Au4PO4Br (space group C2/m) by DFT-PBEsol -> volume of the conventional unit cell (Z = 2) 325.8 Å³, volume per atom 16.29 Å³
IrZnGe (space group P4/nmm) by DFT (r2SCAN) -> conventional cell volume 95.34 Å³, number of formula units Z 2
SnPbGe2 (space group R3m) by PET-OMat-S (machine-learned potential) -> cell volume (hexagonal axes) 381.3 Å³, number of atoms in the cell 12, volume per atom 31.78 Å³
BeHg3Te4 (space group I-42m) by PET-OMAD-S (machine-learned potential) -> cell volume (Z = 2) 493.5 Å³
Si4GePd3 (space group R3) by rMS-RPBEl -> volume of the conventional unit cell (hexagonal axes, 24 atoms) 360.6 Å³, volume per atom 15.02 Å³
V6PtCd (space group Pm-3) by DFT (r2SCAN) -> unit cell volume (8 atoms) 113.4 Å³
TaNbO2I4 (space group Cm) by r2SCAN+D3(BJ) -> volume of the unit cell 432.8 Å³, number of formula units Z 2
SrPdIn (space group Pnma) by DFT (r2SCAN) -> cell volume 298.9 Å³, number of formula units Z 4
Zr4GaN2S (space group P-6m2) by AM05 -> cell volume V 121.0 Å³, number of atoms in the cell 8
Mg4Sc6HfZr (space group I4/mmm) by vdW-DF-C09 -> unit cell volume 546.6 Å³, number of formula units Z 2
Sc3RuIr2In3 (space group P-62m) by DFT (r2SCAN) -> unit cell volume 168.0 Å³, number of atoms in the cell 9
TiNiPt3Zn3 (space group Pm) by DFT (r2SCAN) -> unit cell volume (Z = 1) 112.0 Å³
AcSbTe3Se (space group P4/nmm) by r2SCAN+rVV10 -> unit cell volume 370.7 Å³, number of atoms in the cell 12
pyrochlore Sc2Si2O7 (space group Fd-3m) by DFT (LDA) -> conventional cell volume 783.6 Å³, number of formula units Z 8
TiIrGe (space group F-43m) by DFT (r2SCAN) -> unit cell volume 207.7 Å³, number of formula units Z 4
Ca3Si4 (space group P-3m1) by DFT (r2SCAN) -> volume of the unit cell 177.0 Å³, number of formula units Z 1, volume per atom 25.28 Å³
In5As2P3 (space group R3m) by SCAN+rVV10 -> unit cell volume (hexagonal axes) 791.7 Å³, number of formula units Z 3
cadmium indium sulfide (space group P-3m1) by DFT (r2SCAN) -> volume of the unit cell 176.8 Å³, number of atoms in the cell 7
PbHgSe2 (space group R-3m) by DFT-PBEsol -> unit-cell volume (hexagonal axes) 306.0 Å³, number of formula units Z 3
Cu4NiAl5 (space group P4/mmm) by DFT-PBEsol -> unit-cell volume (Z = 1) 126.1 Å³, volume per atom 12.61 Å³
Sc2B3N5 (space group Imm2) by MACE-MPA-0 (machine-learned potential) -> volume of the conventional unit cell 166.6 Å³, number of atoms in the cell 20, volume per atom 8.332 Å³
RhTeS2 (space group R-3m) by DFT (r2SCAN) -> cell volume V (hexagonal axes, 12 atoms) 254.2 Å³
Ba3Sn5 (space group Cmcm) by PBEsol+D3 -> volume of the conventional unit cell (32 atoms) 1058 Å³
CdZn5Se3Te3 (space group P3m1) by PET-OMAD-S (machine-learned potential) -> unit cell volume 313.0 Å³, number of atoms in the cell 12
W5SiB18 (space group P3m1) by DFT (r2SCAN) -> unit-cell volume 217.4 Å³, number of atoms in the cell 24, volume per atom 9.060 Å³
W3Au5 (space group Im-3m) by optB88-vdW -> unit-cell volume 275.7 Å³, number of atoms in the cell 16
Sb4TeSe5 (space group Cm) by r2SCAN+D3(BJ) -> unit cell volume (20 atoms) 562.4 Å³
AgSbS3 (space group C2/m) by PBE+D3(BJ) (remark: doubtful: it relaxed to a cell whose proportions differ from the given one's by over 8%) -> cell volume (Z = 4) 459.8 Å³
Ge4O5 (space group I4/m) by DFT-PBE -> cell volume (18 atoms) 266.3 Å³
Zn2SeTe (space group P3m1) by PET-MAD-S 1.6 (machine-learned potential) -> volume of the unit cell (4 atoms) 102.5 Å³, volume per atom 25.63 Å³
BaPd2In3 (space group P6/mmm) by DFT (r2SCAN) -> volume of the conventional unit cell (Z = 1) 143.6 Å³
BaAlGeH (space group P3m1) by RPBE -> unit cell volume 90.50 Å³, number of atoms in the cell 4